Simulation summary

1. MnFeSi2 (P2_1, no. 4): r2SCAN+DMFT at 600 K with a fixed double counting (remark: with mostly assumed scattering) electronic thermal conductivity at 600 K from DMFT 5.97 W/(m·K)